First-principles data

Fe1 P1 Se1 (P21/c); r2SCAN; distance to the next conduction band: 0.60 eV